Computed values

Within r²SCAN+rVV10, Ba2PdUS5 (space group Cmc21) is found to have a magnetic moment of 1.3 μB per formula unit.
Within HLE17, CoLa (space group No. 194) (remark: doubtful: the run may have ended in a false, metastable or unconverged electronic or spin state) is found to have a magnetic moment of 0.14 μB per formula unit.
Al3ZnSc4 (space group No. 166) was studied in r2SCAN meta-GGA, where its magnetic moment equals 0.00 μB per formula unit.
AlLiSi2O6 (space group No. 41) was studied in r2SCAN meta-GGA, where its magnetic moment equals 0.00 μB per formula unit.
CaSeO3 (space group R-3) was studied in r²SCAN+rVV10, where its magnetic moment equals 0.00 μB per formula unit.
Al2Sc3C2PO2 (space group No. 166) was studied in r2SCAN meta-GGA, where its magnetic moment equals 0.00 μB per formula unit.
Within r2SCAN meta-GGA, YScGaGe (space group Amm2) is found to have a magnetic moment of 0.00 μB per formula unit.
MnBaSb (space group No. 129) was studied in DFT-LDA (remark: not the ground state), where its magnetic moment equals 3.86 μB per formula unit.
Within DFT (PBEsol), Sn2Pd2Ba (space group No. 129) is found to have a magnetic moment of 0.00 μB per formula unit.
Within r2SCAN meta-GGA, In2FeMnO6 (space group No. 7) is found to have a magnetic moment of 0.00 μB per formula unit.
Mo4CoGaSe2S6 (space group R3m) was studied in DFT (PBEsol) (remark: another spin order may be lower), where its magnetic moment equals 1.80 μB per formula unit.
eta-Mn3N2 (space group I4/mmm) was studied in PBEsol+SOC, where its magnetic moment equals 0.00 μB per formula unit.
SnHgAg2Te3S (space group No. 1) was studied in r²SCAN+rVV10, where its magnetic moment equals 0.00 μB per formula unit.
VWO4 (space group No. 30) was studied in DFT (PBEsol), where its magnetic moment equals 1.68 μB per formula unit.
RbCsS (space group No. 62) was studied in r²SCAN+rVV10, where its magnetic moment equals 0.00 μB per formula unit.
TiMnTlF7 (space group No. 63) was studied in r2SCAN meta-GGA (remark: another spin order may be lower), where its magnetic moment equals 5.0 μB per formula unit.